Computed values

formula	space group	case	functional	result
tetragonal ordered Hf0.5Ti0.5N(110) surface	P4/mmm	-	r2SCAN	workfunction 2.29 eV
hexagonal U2OsAl3 intermetallic	P63/mmc	-	r2SCAN	perceptual lightness L* 82; CIE a* -1; colour coordinate b* 3; chroma (C*ab) 3
NaCl-type NaI	-	electrons in the conduction band	r2SCAN with spin–orbit coupling	maximum S²σ/τ at 300 K 2.2 ×10¹⁰ W/(m K² s); maximum S²σ/τ at 600 K 6.0 ×10¹⁰ W/(m K² s); maximum S²σ/τ at 900 K 11 ×10¹⁰ W/(m K² s)
monoclinic Mg3Al14O24 (magnesium aluminum oxide)	Cm	T = 600 K	r2SCAN	phonon thermal conductivity (κph) 9.5 W/m-K; monoisotopic lattice thermal conductivity 9.5 W/m-K; lattice thermal conductivity at a grain size of 100 nm 6.6 W/m-K; lattice thermal diffusivity 2.4 mm²/s; isochoric heat capacity per unit volume 3.90 MJ/(m³ K); heat-capacity-weighted anharmonic linewidth (% of frequency) 2.1